Simulation summary

r2SCAN+rVV10 run on P42/mnm TiO2(100) on Pnma SnS(100) finished: work of separation per unit area = 0.341 J m-2, d_min (film–substrate) = 2.86 angstrom, dipole potential step across the interface = 0.577 eV
r2SCAN+rVV10 run on ZrMo2O8(001)/Bi2S3(100) interface finished: work of separation per unit area = 0.301 J m-2, d_min (film–substrate) = 2.49 angstrom, dipole potential step across the interface = 0.384 eV
r2SCAN+rVV10 run on SnSe(100) (Pnma)/ZnSe(110) interface finished: work of separation per unit area = 0.264 J m-2, d_min (film–substrate) = 3.27 angstrom, dipole potential step across the interface = -0.0694 eV
r2SCAN+rVV10 run on Sr2Nb5O9(001)/Hg2GeSe4(001) interface (remark: this method failed a lab check: work of separation) finished: work of separation per unit area = 1.38 J m-2